Simulation summary

[r²SCAN+rVV10 with HSE06 band edges] CuIn3P2Te2 in P-4m2, no. 115, substitutional N on the Te site (N_Te), in the growth environment that most promotes this defect (remark: further charges may be stable): defect formation energy at mid-gap = 2.81 eV